r²SCAN run on Ag7Sb [No. 225] finished: energy above hull = 51 meV/atom, cohesive energy = 2.78 eV/atom, states at Fermi level = 0.22 per eV per atom, unenhanced Sommerfeld coefficient = 4.08 mJ/(mol K²), density = 9.94 g/cm³, formation energy with spin-orbit coupling = 0.052 eV/atom
r²SCAN run on NTiZr2 [No. 71] finished: energy above hull = 31 meV/atom, cohesive energy = 6.25 eV/atom, states at Fermi level = 0.60 per eV per atom, unenhanced Sommerfeld coefficient = 5.60 mJ/(mol K²), density = 5.99 g/cm³
r²SCAN run on Hf5Sc5Si6 [No. 38] finished: energy above hull = 52 meV/atom, cohesive energy = 5.76 eV/atom, states at Fermi level = 0.72 per eV per atom, unenhanced Sommerfeld coefficient = 27.2 mJ/(mol K²), density = 7.02 g/cm³, formation energy with spin-orbit coupling = -0.765 eV/atom
r²SCAN run on Ca5Pt3 [No. 140] finished: energy above hull = 33 meV/atom, cohesive energy = 4.28 eV/atom, states at Fermi level = 0.30 per eV per atom, unenhanced Sommerfeld coefficient = 5.68 mJ/(mol K²), density = 6.74 g/cm³, formation energy with spin-orbit coupling = -0.805 eV/atom
r2SCAN+rVV10 run on Au4Sb4Sr3 [No. 71] finished: energy above hull = 100 meV/atom, cohesive energy = 3.66 eV/atom, states at Fermi level = 0.29 per eV per atom, unenhanced Sommerfeld coefficient = 7.4 mJ/(mol K²), density = 8.59 g/cm³, formation energy with spin-orbit coupling = -0.731 eV/atom
r²SCAN run on AuCaGa2Pd [No. 129] finished: energy above hull = 22 meV/atom, cohesive energy = 3.76 eV/atom, states at Fermi level = 0.39 per eV per atom, unenhanced Sommerfeld coefficient = 4.65 mJ/(mol K²), density = 8.30 g/cm³, formation energy with spin-orbit coupling = -0.718 eV/atom
r²SCAN run on μ-Nb6Co7 [R-3m] finished: energy above hull = 37 meV/atom, cohesive energy = 5.59 eV/atom, states at Fermi level = 0.88 per eV per atom, unenhanced Sommerfeld coefficient = 27.0 mJ/(mol K²), density = 8.94 g/cm³
r²SCAN run on CoFe6Rh [No. 65] finished: energy above hull = 14 meV/atom, cohesive energy = 4.90 eV/atom, states at Fermi level = 0.31 per eV per atom, unenhanced Sommerfeld coefficient = 5.84 mJ/(mol K²), density = 8.55 g/cm³